DFT results

Ti2VO6 (P42/m) (double counting: following, bands: r2scan, kelvin: 600, wavelength: 633) was studied in r2SCAN+DMFT at 600 K with no U on the anions, paramagnetic, at long wavelengths, where its DMFT refractive index n in the long-wavelength limit equals 2.75.